Simulation summary

SrLa8Sc7O24 (P-1) by HSE -> unit cell volume (40 atoms) 548.8 Å³, volume per atom 13.72 Å³
Li2AlGaO4 (C2221) by GGA-PBE -> unit cell volume 357.2 Å³, number of formula units Z 4, volume per atom 11.16 Å³
YNi$_6$Pt$_6$ (No. 71) by r²SCAN -> unit cell volume 367.1 Å³, number of atoms in the cell 26
TaPd (P4/nmm) by GGA-PBEsol -> unit cell volume 64.45 Å³, number of formula units Z 2
InAl$_2$N$_3$ (No. 156) by PET-MAD-S 1.6+D3(BJ) (machine-learned potential) -> unit cell volume 143.5 Å³, number of formula units Z 2, volume per atom 11.96 Å³
CsAlMo$_2$O$_8$ (No. 164) by mBEEF -> unit cell volume (12 atoms) 223.7 Å³, volume per atom 18.64 Å³
Hf3ZrPd4Ge4 (Cm) by PET-OMat-S (machine-learned potential) -> unit cell volume 426.0 Å³, number of formula units Z 2
Ti$_2$Mo$_2$Ru (No. 139) by mBEEF -> unit cell volume (Z = 2) 149.7 Å³, volume per atom 14.97 Å³
ScGaN$_2$ (No. 166) by PET-OMAD-S (machine-learned potential) -> unit cell volume (hexagonal axes) 123.3 Å³, number of formula units Z 3
VO(SO$_4$) (No. 5) by r2SCAN+U -> unit cell volume (42 atoms) 470.8 Å³
InAlSeTe (P3m1) by rev-vdW-DF2 -> unit cell volume (8 atoms) 243.9 Å³
beta-NaFeO2-type MgSiN$_2$ by LDA -> unit cell volume (16 atoms) 166.4 Å³, volume per atom 10.40 Å³
Cs$_2$GeCl$_6$ (No. 225) by GGA-PBE -> unit cell volume 1185 Å³, number of atoms in the cell 36, volume per atom 32.91 Å³
α-V2O5 (Pmmn) by r²SCAN -> unit cell volume (14 atoms) 178.4 Å³
SnSi$_9$ (No. 44) by GGA-PBEsol -> unit cell volume 424.8 Å³, number of formula units Z 2
U$_2$W (No. 139) by PBEsol+D3(BJ) -> unit cell volume (6 atoms) 106.6 Å³
rock-salt GeS (Fm-3m) by PET-OMat-S (machine-learned potential) -> unit cell volume 160.7 Å³, number of formula units Z 4
Sc5NbRu8In2 (P2/m) by N12 -> unit cell volume (16 atoms) 255.1 Å³
KRbLiHgF$_6$ (No. 131) by SevenNet-0 (machine-learned potential) -> unit cell volume 315.3 Å³, number of formula units Z 2
Y$_2$Co$_5$Ga$_4$ (No. 69) by r²SCAN -> unit cell volume 700.9 Å³, number of formula units Z 4
Ag3AsSe4 (Pmn21) by PET-OMat-S (machine-learned potential) -> unit cell volume 427.8 Å³, number of atoms in the cell 16
Ag$_3$Au$_4$ (No. 71) by r²SCAN -> unit cell volume 243.6 Å³, number of atoms in the cell 14
CsHg (No. 2) by GGA-PBEsol -> unit cell volume (8 atoms) 366.4 Å³, volume per atom 45.81 Å³
LaScO$_3$ (No. 156) by MACE-MPA-0 (machine-learned potential) -> unit cell volume (5 atoms) 71.30 Å³
AgF$_3$ (No. 182) by r²SCAN -> unit cell volume (8 atoms) 108.2 Å³, volume per atom 13.52 Å³
Mn3Ir4Ge (P-6m2) by r²SCAN -> unit cell volume (Z = 1) 112.4 Å³, volume per atom 14.05 Å³
Sr$_2$SI$_2$ (No. 166) by HSE06+D3 -> unit cell volume (hexagonal axes) 563.3 Å³, number of atoms in the cell 15, volume per atom 37.56 Å³
rosiaite (PbSb$_2$O$_6$) by r2SCAN+rVV10+SOC -> unit cell volume (9 atoms) 130.5 Å³, volume per atom 14.50 Å³
CoRh$_3$Si$_8$ (No. 89) by GGA-PBEsol -> unit cell volume 160.8 Å³, number of formula units Z 1, volume per atom 13.40 Å³
Zr$_3$Al$_2$ (No. 136) by r²SCAN -> unit cell volume (Z = 4) 409.4 Å³
β-ZrMo$_2$O$_8$ by PET-OMat-S (machine-learned potential) -> unit cell volume 595.8 Å³, number of atoms in the cell 44
Co$_3$NiCu$_3$ (No. 107) by r²SCAN -> unit cell volume 155.0 Å³, number of formula units Z 2